Computed values

When TiCoCu (space group Cmcm, orthorhombic) is calculated with r²SCAN, the 3d orbital population per Ti atom (occupied states) is 2.9, the barycentre of the filled part of the Ti 3d band referenced to the Fermi energy is -2.04 eV, the 3d orbital population per Co atom (occupied states) is 8.0, the barycentre of the filled part of the Co 3d band referenced to the Fermi energy is -1.71 eV, the 3d orbital population per Cu atom (occupied states) is 9.7 and the barycentre of the filled part of the Cu 3d band referenced to the Fermi energy is -3.47 eV.